Computed values

Crystal	Space group	Functional	Result
cerium plutonium oxide CePu4O10	I4/mmm	r²SCAN+U	energy above hull 2 meV/atom; density 10.68 g/cm³
Al2AsS4	P4/nnc	r²SCAN	energy above hull 61 meV/atom; cohesive energy 4.00 eV/atom; density 2.72 g/cm³
C4H8Cl2GeO2	C2/c	r²SCAN+rVV10	energy above hull 179 meV/atom; cohesive energy 4.10 eV/atom; density 2.06 g/cm³
sodium tantalum niobium telluride Na2TaNbTe4	P-6m2	r²SCAN+rVV10	energy above hull 26 meV/atom; cohesive energy 4.12 eV/atom; density 6.91 g/cm³; formation energy with spin-orbit coupling -0.687 eV/atom
intermetallic Zr3Ni4Bi4	I-42m	r²SCAN	energy above hull 0.0 meV/atom; cohesive energy 4.52 eV/atom; density 9.48 g/cm³; formation energy with spin-orbit coupling -0.399 eV/atom
C4H4AgN3O2	Pca21	r²SCAN+rVV10	energy above hull 250 meV/atom; cohesive energy 4.78 eV/atom; density 2.76 g/cm³
C26H18F8N4O8	P-1	r²SCAN+rVV10	energy above hull 287 meV/atom; cohesive energy 5.09 eV/atom; density 1.85 g/cm³
LiPaCSe	R-3m	r²SCAN	energy above hull 7 meV/atom; cohesive energy 5.66 eV/atom; density 7.56 g/cm³; formation energy with spin-orbit coupling -1.147 eV/atom
barium calcium vanadium oxide BaCaV2O7	Pnma	r²SCAN	energy above hull 0.0 meV/atom; cohesive energy 6.06 eV/atom; density 3.91 g/cm³
potassium aluminum oxide K3AlO3	C2/m	r²SCAN	energy above hull 0.0 meV/atom; cohesive energy 4.27 eV/atom; density 2.66 g/cm³
Cs2AgFeBr6	Fm-3m	r²SCAN+U+rVV10	energy above hull 7 meV/atom; density 4.90 g/cm³
potassium lutetium arsenide K3Lu2As3	P21/m	r²SCAN+rVV10	energy above hull 129 meV/atom; cohesive energy 3.60 eV/atom; density 4.26 g/cm³
C16H16N2O4S	P21	r²SCAN+rVV10	energy above hull 333 meV/atom; cohesive energy 4.84 eV/atom; density 1.47 g/cm³
silver platinum gold fluoride AgPtAuF6	P-31c	r²SCAN	energy above hull 93 meV/atom; cohesive energy 3.14 eV/atom; density 7.72 g/cm³; formation energy with spin-orbit coupling -1.221 eV/atom
CsKPbCl4	I4mm	r²SCAN+rVV10	energy above hull 83 meV/atom; cohesive energy 3.32 eV/atom; density 3.37 g/cm³; formation energy with spin-orbit coupling -1.841 eV/atom
calcium rhodium ruthenium oxide CaRh2RuO6	R3	r²SCAN	energy above hull 107 meV/atom; cohesive energy 5.05 eV/atom; density 6.47 g/cm³